Task: estimate the MACE-MPA-0+D3(BJ) (machine-learned potential) result for Ga2S2Te (I41md).
Answer: volume of the conventional unit cell 513.6 Å³ and number of formula units Z 4

Task: estimate the r²SCAN result for Fe5Ga (Cmmm).
Answer: unit cell volume (12 atoms) 145.1 Å³ and volume per atom 12.09 Å³

Q: What does SCAN give for Cs2K2Mg4Sb3As (I4mm)?
A: The cell volume is 802.9 Å³ and the number of formula units Z is 2.

Q: What does HSE06+D3 give for CdZnSn2As4 (I-4)?
A: The cell volume is 411.8 Å³ and the number of formula units Z is 2.

Task: estimate the PBEsol result for Heusler ScPd2Pb.
Answer: unit cell volume 286.2 Å³, number of atoms in the cell 16 and volume per atom 17.88 Å³

Task: estimate the r²SCAN result for Au5Zn (Cmmm).
Answer: unit cell volume 203.8 Å³ and number of formula units Z 2

Task: estimate the r²SCAN result for Ba2HgSb2 (Ibam).
Answer: unit cell volume (Z = 4) 770.2 Å³

Task: estimate the r²SCAN result for Li4ZnN2 (R-3m).
Answer: unit cell volume (hexagonal axes, Z = 3) 214.4 Å³

Q: What does HSE06 give for Na2Mn3SiO6 (P31m)?
A: The unit-cell volume is 156.2 Å³ and the number of atoms in the cell is 12.

Q: What does MACE-MPA-0 (machine-learned potential) give for Cs2Pb2Cl3I2Br (Pmmm)?
A: The volume of the unit cell (10 atoms) is 437.2 Å³ and the volume per atom is 43.72 Å³.

Task: estimate the r²SCAN+rVV10 result for Rh2Se (Cmcm).
Answer: unit cell volume (12 atoms) 216.5 Å³ and volume per atom 18.04 Å³

Q: What does HSE12s give for SrPdAs (P63/mmc)?
A: The cell volume V is 142.1 Å³ and the number of atoms in the cell is 6.

Task: estimate the r²SCAN+rVV10 result for MoSi2O7 (Pnc2).
Answer: cell volume 290.6 Å³ and number of atoms in the cell 20

Q: What does PBEsol give for Pd4Au2Cu5 (C2/m)?
A: The unit cell volume (Z = 2) is 299.9 Å³.

Q: What does r²SCAN give for gamma-Ni31Si12?
A: The volume of the unit cell (Z = 1) is 457.9 Å³ and the volume per atom is 10.65 Å³.

Task: estimate the PBEsol result for CsMg4As3 (P4/mmm).
Answer: unit cell volume 211.5 Å³, number of formula units Z 1 and volume per atom 26.44 Å³